DFT results

We ran PBEsol on orthorhombic Rh₃Si₄ in #62 and found that its Drude plasma energy is 3.2 eV, its rms Fermi velocity √⟨v_F²⟩ is 0.66 ×10⁶ m/s, its Allen–Dynes logarithmically averaged phonon energy is 19 meV, its Allen–Dynes root-mean-square phonon frequency ω2 is 26 meV, its electron-phonon coupling constant λ times mean square phonon energy is 160 meV² and its phonon energy at 50% of the integrated e-ph coupling strength λ is 16 meV.